{"formula": "InAl2AsSb2", "sg": "P3m1", "xc": "LDA", "unit cell volume (Z = 1) [Å³]": 170.2}
{"formula": "TiAu4", "sg": "I4/m", "xc": "PET-OMat-S (machine-learned potential)", "unit cell volume (10 atoms) [Å³]": 172.8}
{"formula": "Ta2AlYO8", "sg": "P2", "xc": "PBEsol", "unit cell volume [Å³]": 137.1, "number of formula units Z": 1, "volume per atom [Å³]": 11.43}
{"formula": "Ga2Sn4S", "sg": "C2/m", "xc": "PET-OMat-S (machine-learned potential)", "unit cell volume (Z = 2) [Å³]": 345.3, "volume per atom [Å³]": 24.66}
{"formula": "K3Ta2AsS11", "sg": "Cc", "xc": "AM05", "unit cell volume [Å³]": 1761, "number of atoms in the cell": 68}
{"formula": "rock salt zinc monoxide", "sg": "Fm-3m", "xc": "PET-OMAD-S (machine-learned potential)", "unit cell volume (Z = 4) [Å³]": 77.71}
{"formula": "Ni2Hf3Si4", "sg": "C2/m", "xc": "r2SCAN", "unit cell volume (Z = 2) [Å³]": 267.8}
{"formula": "PdRu7", "sg": "Im-3m", "xc": "PBEsol", "unit cell volume (16 atoms) [Å³]": 221.8}
{"formula": "Nb2Te", "sg": "P4/mmm", "xc": "r2SCAN+D4", "unit cell volume (12 atoms) [Å³]": 263.3, "volume per atom [Å³]": 21.94}
{"formula": "rock-salt LaP", "sg": "Fm-3m", "xc": "rev-vdW-DF2", "unit cell volume (8 atoms) [Å³]": 220.9}
{"formula": "WNb", "sg": "Cmm2", "xc": "r2SCAN+SOC", "unit cell volume (12 atoms) [Å³]": 201.8}
{"formula": "GaSrLi3Te4", "sg": "P-43m", "xc": "PET-OMAD-S (machine-learned potential)", "unit cell volume [Å³]": 277.1, "number of atoms in the cell": 9}
{"formula": "PdHf3", "sg": "P4/mmm", "xc": "HSE12", "unit cell volume (4 atoms) [Å³]": 81.22}
{"formula": "magnesium dibromide", "sg": "P-3m1", "xc": "r2SCAN+rVV10", "unit cell volume (Z = 1) [Å³]": 79.47}
{"formula": "Sn5SiGe6", "sg": "P3m1", "xc": "GFN1-xTB (tight binding)", "unit cell volume [Å³]": 328.8, "number of formula units Z": 1, "volume per atom [Å³]": 27.40}
{"formula": "Sb2O3F3", "sg": "R32", "xc": "r2SCAN+rVV10", "unit cell volume (hexagonal axes, Z = 3) [Å³]": 361.2}
{"formula": "CoDy2K3Rb", "sg": "Cmcm", "xc": "PBE", "unit cell volume (28 atoms) [Å³]": 1450, "volume per atom [Å³]": 51.79}
{"formula": "GaRhCoMn", "sg": "F-43m", "xc": "r2SCAN", "unit cell volume [Å³]": 205.6, "number of atoms in the cell": 16}
{"formula": "WRuO4", "sg": "Cmmm", "xc": "r2SCAN", "unit cell volume (12 atoms) [Å³]": 131.1, "volume per atom [Å³]": 10.92}
{"formula": "SnV", "sg": "I4/mmm", "xc": "HISS", "unit cell volume [Å³]": 147.7, "number of atoms in the cell": 8}
{"formula": "CuV5", "sg": "Cmmm", "xc": "r2SCAN", "unit cell volume (Z = 2) [Å³]": 155.6, "volume per atom [Å³]": 12.96}
{"formula": "ZrTi4InGaC3", "sg": "R3m", "xc": "r2SCAN", "unit cell volume (hexagonal axes, Z = 3) [Å³]": 426.0}
{"formula": "ZrSi7C8", "sg": "P3m1", "xc": "PET-OMat-S (machine-learned potential)", "unit cell volume (Z = 1) [Å³]": 179.3}
{"formula": "Ta2SiB", "sg": "P63/mmc", "xc": "LDA", "unit cell volume (Z = 2) [Å³]": 110.3}